## orthorhombic Mo2Nb2CN3 (Pmm2)
PET-OMat-S (machine-learned potential) results
bulk modulus: 333 GPa

## trigonal Pd2ZrO6 (P-31m)
DFT (r2SCAN) results
bulk modulus: 217 GPa

## hexagonal SmPdAs (P6_3mc)
DFT (r2SCAN) results
bulk modulus: 106 GPa

## monoclinic CuInF5 (C2/c)
DFT (r2SCAN) results
bulk modulus: 80 GPa

## cubic Sc4Au4SnGe3 (P-43m)
PET-OMat-S (machine-learned potential) results
bulk modulus: 91 GPa

## hexagonal CmCo3B2 (P6/mmm)
DFT (r2SCAN) results
bulk modulus: 204 GPa

## orthorhombic MgRuPtSn (Pmmm)
DFT (r2SCAN) results
bulk modulus: 166 GPa

## Sr3LaBi3 (P213)
r2SCAN+rVV10 results
bulk modulus: 38 GPa